{"compound": "ZnCa2N", "space_group": "#63", "method": "r²SCAN+rVV10", "cell volume [Å³]": 320.5, "number of atoms in the cell": 16}
{"compound": "MnLuB2", "space_group": "#62", "method": "r²SCAN", "cell volume (Z = 4) [Å³]": 184.5, "volume per atom [Å³]": 11.53}
{"compound": "Al3NiPtRh", "space_group": "#99", "method": "SevenNet-l3i5 (machine-learned potential)", "cell volume (6 atoms) [Å³]": 81.24}
{"compound": "Bi4Ca3O12", "space_group": "#229", "method": "r²SCAN", "cell volume (38 atoms) [Å³]": 591.3}
{"compound": "scheelite-type sodium metaperiodate", "method": "r²SCAN", "cell volume [Å³]": 334.6, "number of formula units Z": 4}
{"compound": "ZnMg2O3", "space_group": "#71", "method": "r²SCAN+rVV10", "cell volume (12 atoms) [Å³]": 112.4, "volume per atom [Å³]": 9.370}
{"compound": "cubic hafnium(IV) oxide", "space_group": "#225", "method": "PBE", "cell volume (12 atoms) [Å³]": 131.0}
{"compound": "CaGa2N2", "space_group": "R-3m", "method": "r²SCAN", "cell volume (hexagonal axes) [Å³]": 198.2, "number of atoms in the cell": 15}